Calculated properties

With DFT-r2SCAN, we obtain for α-Li$_{2}$MnSnS$_{4}$ a heat capacity per unit mass at constant volume and 298 K of 0.558 kJ/(kg K). Calculations on NpO(SO4) (space group C2/c) with DFT-r2SCAN yield a computed bandgap energy of 1.0 eV.